First-principles data

compound, space group, theory, result
V5FeSi2, "P-4m2, no. 115", r2SCAN meta-GGA, mean atoms-in-molecules (AIM) charge on V 0.61 e; mean atoms-in-molecules (AIM) charge on Fe -0.56 e; mean atoms-in-molecules (AIM) charge on Si -1.25 e
La4BiAs2, Cmcm, r2SCAN+rVV10, mean atoms-in-molecules (AIM) charge on La 1.36 e; mean atoms-in-molecules (AIM) charge on Bi -1.73 e; mean atoms-in-molecules (AIM) charge on As -1.86 e
Mn2CoGe, Imm2, r2SCAN meta-GGA, mean atoms-in-molecules (AIM) charge on Mn 0.42 e; mean atoms-in-molecules (AIM) charge on Co -0.22 e; mean atoms-in-molecules (AIM) charge on Ge -0.62 e
ε-W2C, -, r2SCAN meta-GGA, mean atoms-in-molecules (AIM) charge on W 0.88 e; mean atoms-in-molecules (AIM) charge on C -1.76 e
TlRaIO6, "P312, no. 149", r2SCAN meta-GGA, mean atoms-in-molecules (AIM) charge on Tl 1.67 e; mean atoms-in-molecules (AIM) charge on Ra 1.75 e; mean atoms-in-molecules (AIM) charge on I 3.59 e; mean atoms-in-molecules (AIM) charge on O -1.17 e
K2Mn(OH)6, "R-3, no. 148", r2SCAN+U, mean atoms-in-molecules (AIM) charge on K 0.87 e; mean atoms-in-molecules (AIM) charge on Mn 2.05 e; mean atoms-in-molecules (AIM) charge on O -1.21 e; mean atoms-in-molecules (AIM) charge on H 0.58 e
KCaGeCl5, "C2/c, no. 15", r2SCAN+rVV10, mean atoms-in-molecules (AIM) charge on K 0.87 e; mean atoms-in-molecules (AIM) charge on Ca 1.60 e; mean atoms-in-molecules (AIM) charge on Ge 1.17 e; mean atoms-in-molecules (AIM) charge on Cl -0.73 e
SrCu2F8, "I-4, no. 82", r2SCAN meta-GGA, mean atoms-in-molecules (AIM) charge on Sr 1.78 e; mean atoms-in-molecules (AIM) charge on Cu 1.59 e; mean atoms-in-molecules (AIM) charge on F -0.62 e
Ca2NiIr, "R3m, no. 160", r2SCAN+rVV10, mean atoms-in-molecules (AIM) charge on Ca 1.08 e; mean atoms-in-molecules (AIM) charge on Ni -0.53 e; mean atoms-in-molecules (AIM) charge on Ir -1.63 e
Rb3Fe2Cl9, "P-3m1, no. 164", r2SCAN+U+rVV10, mean atoms-in-molecules (AIM) charge on Rb 0.88 e; mean atoms-in-molecules (AIM) charge on Fe 1.66 e; mean atoms-in-molecules (AIM) charge on Cl -0.66 e
Cs2MnP4O12, "P21/c, no. 14", r2SCAN+U, mean atoms-in-molecules (AIM) charge on Cs 0.92 e; mean atoms-in-molecules (AIM) charge on Mn 1.65 e; mean atoms-in-molecules (AIM) charge on P 3.87 e; mean atoms-in-molecules (AIM) charge on O -1.58 e
CoTi6N4, "Cmcm, no. 63", r2SCAN meta-GGA, mean atoms-in-molecules (AIM) charge on Co -1.96 e; mean atoms-in-molecules (AIM) charge on Ti 1.56 e; mean atoms-in-molecules (AIM) charge on N -1.85 e
Ta5Mo, "P2/m, no. 10", r2SCAN meta-GGA, mean atoms-in-molecules (AIM) charge on Ta 0.10 e; mean atoms-in-molecules (AIM) charge on Mo -0.51 e
CaRuAl11, "C2/m, no. 12", r2SCAN meta-GGA, mean atoms-in-molecules (AIM) charge on Ca 1.33 e; mean atoms-in-molecules (AIM) charge on Ru -4.52 e; mean atoms-in-molecules (AIM) charge on Al 0.29 e
TiNb2Zn, "P4mm, no. 99", r2SCAN meta-GGA, mean atoms-in-molecules (AIM) charge on Ti 0.96 e; mean atoms-in-molecules (AIM) charge on Nb -0.05 e; mean atoms-in-molecules (AIM) charge on Zn -0.86 e
MgPtCuIn, "F-43m, no. 216", r2SCAN meta-GGA, mean atoms-in-molecules (AIM) charge on Mg 1.62 e; mean atoms-in-molecules (AIM) charge on Pt -1.76 e; mean atoms-in-molecules (AIM) charge on Cu -0.30 e; mean atoms-in-molecules (AIM) charge on In 0.45 e
LaCuZr2N4, "Cmcm, no. 63", r2SCAN meta-GGA, mean atoms-in-molecules (AIM) charge on La 1.85 e; mean atoms-in-molecules (AIM) charge on Cu 0.50 e; mean atoms-in-molecules (AIM) charge on Zr 2.29 e; mean atoms-in-molecules (AIM) charge on N -1.73 e
KCaIBr2, "Cmcm, no. 63", r2SCAN+rVV10, mean atoms-in-molecules (AIM) charge on K 0.85 e; mean atoms-in-molecules (AIM) charge on Ca 1.55 e; mean atoms-in-molecules (AIM) charge on I -0.77 e; mean atoms-in-molecules (AIM) charge on Br -0.81 e
K4CuZn3F12, I4/mmm, r2SCAN+U, mean atoms-in-molecules (AIM) charge on K 0.90 e; mean atoms-in-molecules (AIM) charge on Cu 1.45 e; mean atoms-in-molecules (AIM) charge on Zn 1.52 e; mean atoms-in-molecules (AIM) charge on F -0.80 e
ilmenite-type LiNbO3, -, r2SCAN meta-GGA, mean atoms-in-molecules (AIM) charge on Li 0.92 e; mean atoms-in-molecules (AIM) charge on Nb 2.80 e; mean atoms-in-molecules (AIM) charge on O -1.24 e
Sr4Si23, Pm-3n, r2SCAN meta-GGA, mean atoms-in-molecules (AIM) charge on Sr 1.41 e; mean atoms-in-molecules (AIM) charge on Si -0.24 e
Ca2Sc3Bi4, "P21/c, no. 14", r2SCAN+rVV10, mean atoms-in-molecules (AIM) charge on Ca 1.37 e; mean atoms-in-molecules (AIM) charge on Sc 1.45 e; mean atoms-in-molecules (AIM) charge on Bi -1.77 e
Cu2In3Ga9, Immm, r2SCAN meta-GGA, mean atoms-in-molecules (AIM) charge on Cu -0.20 e; mean atoms-in-molecules (AIM) charge on In 0.33 e; mean atoms-in-molecules (AIM) charge on Ga -0.06 e
Fr4NaHg3F12, "Im-3m, no. 229", r2SCAN meta-GGA, mean atoms-in-molecules (AIM) charge on Fr 0.94 e; mean atoms-in-molecules (AIM) charge on Na 0.92 e; mean atoms-in-molecules (AIM) charge on Hg 1.39 e; mean atoms-in-molecules (AIM) charge on F -0.74 e
C4H4Cl6Ga2N2, "P21/c, no. 14", r2SCAN+rVV10, mean atoms-in-molecules (AIM) charge on Ga 1.67 e; mean atoms-in-molecules (AIM) charge on C 0.57 e; mean atoms-in-molecules (AIM) charge on N -1.36 e; mean atoms-in-molecules (AIM) charge on H 0.17 e; mean atoms-in-molecules (AIM) charge on Cl -0.60 e
Zr2VSi2, P4/mbm, r2SCAN meta-GGA, mean atoms-in-molecules (AIM) charge on Zr 1.35 e; mean atoms-in-molecules (AIM) charge on V 0.48 e; mean atoms-in-molecules (AIM) charge on Si -1.59 e
BaGa2As2, "P21/c, no. 14", r2SCAN+rVV10, mean atoms-in-molecules (AIM) charge on Ba 1.37 e; mean atoms-in-molecules (AIM) charge on Ga 0.43 e; mean atoms-in-molecules (AIM) charge on As -1.11 e
InCl4, C2/m, r2SCAN+rVV10, mean atoms-in-molecules (AIM) charge on In 1.74 e; mean atoms-in-molecules (AIM) charge on Cl -0.44 e
C15H12N2OS, "P-1, no. 2", r2SCAN+rVV10, mean atoms-in-molecules (AIM) charge on C 0.17 e; mean atoms-in-molecules (AIM) charge on H 0.10 e; mean atoms-in-molecules (AIM) charge on O -1.22 e; mean atoms-in-molecules (AIM) charge on N -1.29 e; mean atoms-in-molecules (AIM) charge on S 0.00 e
C10H10N4O6, Fdd2, r2SCAN+rVV10, mean atoms-in-molecules (AIM) charge on C 0.20 e; mean atoms-in-molecules (AIM) charge on H 0.25 e; mean atoms-in-molecules (AIM) charge on O -0.58 e; mean atoms-in-molecules (AIM) charge on N -0.25 e
Y12Ni5Bi, "Immm, no. 71", r2SCAN meta-GGA, mean atoms-in-molecules (AIM) charge on Y 1.08 e; mean atoms-in-molecules (AIM) charge on Ni -2.17 e; mean atoms-in-molecules (AIM) charge on Bi -2.06 e
Fe3Ni12Pt, "P4/mmm, no. 123", r2SCAN meta-GGA, mean atoms-in-molecules (AIM) charge on Fe 0.52 e; mean atoms-in-molecules (AIM) charge on Ni -0.07 e; mean atoms-in-molecules (AIM) charge on Pt -0.68 e